Compound, Symmetry, Functional, Unit cell volume (6 atoms) [Å³]
MgCuAs, P6₃mc, DFT-LDA, 112.3